{"compound": "trigonal MgPb2Se3", "space_group": "P-3m1", "system": "under biaxial strain of -1.2% in the (0001) plane", "method": "PBEsol", "strain along the (0001) plane normal [%]": 1.187}